Crystal & Space group & Method & Density [g/cm³] \\
\hline
SrPdAuSn$_{2}$ & I-4m2 & r2SCAN & 8.47 \\